Computed values

Task: estimate the Eliashberg theory (on r2SCAN's linear response, with PBEsol's spin-orbit correction) result for WMo2Re (Fm-3m) (spin-orbit: if heavy).
Answer: superconducting temperature by isotropic Eliashberg theory 10.2 K, superconducting temperature by anisotropic Eliashberg theory in r2SCAN, with any correction for spin-orbit coupling 10.7 K, electron-phonon coupling λ 0.90, logarithmic mean energy of the phonons that couple in r2SCAN, with any correction for spin-orbit coupling 18.4 meV, Sommerfeld coefficient γ in r2SCAN, with any correction for spin-orbit coupling 14.11 mJ/(mol K²) and London penetration depth without defects in r2SCAN, with any correction for spin-orbit coupling 33 nm

Task: estimate the isotropic Eliashberg theory in r2SCAN result for In₃Se₄ (Fd3̄m) (spin-orbit: if heavy).
Answer: superconducting temperature by isotropic Eliashberg theory 5.0 K

Q: What does isotropic Eliashberg theory in r2SCAN give for Nb3MoSe8 (Pm)?
A: The superconducting temperature by isotropic Eliashberg theory is 15.8 K.